DFT results

crystal; theory; remark; total (electronic + ionic) out-of-plane dielectric constant of the film
hexagonal BeO(11-20) grown on bcc Mo(100); r2SCAN+rVV10; this method missed its lab check; 6.70
Pca21 HfO2(210) on Fm-3m Al(111); r2SCAN+rVV10; this method missed its lab check; 19.7